We ran r²SCAN on Hg13Se2 (C2/m) and found that its share of the equilibrium shape on its main form of face is 91 %.